PET-OMAD-S+D3(BJ) (machine-learned potential) predicts that Sc5InN6 in C2/m, monoclinic has a cell volume of 266.3 Å³, a number of atoms in the cell of 24 and a volume per atom of 11.10 Å³.
r²SCAN+rVV10 gives CsMo3Te6 in P-1 a cell volume (Z = 2) of 646.4 Å³.